DFT results

compound  space group  theory  result
tetragonal γ-lithium metaaluminate  -  DFT-r2SCAN  cell volume V (16 atoms) 166.4 Å³; volume per atom 10.40 Å³
LaPtGe2Al  I4mm, No. 107  DFT-HSE06  cell volume 200.7 Å³; number of formula units Z 2; volume per atom 20.07 Å³